Computed values

PdNbTa (I4mm)
functional: r²SCAN
width of the hyperbolic region: 0.00 eV
average interband ε₂ between 800 and 2500 nm: 43

V4CAs2N (P-3m1)
functional: r²SCAN
width of the hyperbolic region: 0.00 eV
average interband ε₂ between 800 and 2500 nm: 47

AgPdYSi2 (I-4m2)
functional: r²SCAN
width of the hyperbolic region: 0.00 eV
average interband ε₂ between 800 and 2500 nm: 21

Mg5In4 (I4/mmm)
functional: r²SCAN
width of the hyperbolic region: 0.00 eV
average interband ε₂ between 800 and 2500 nm: 73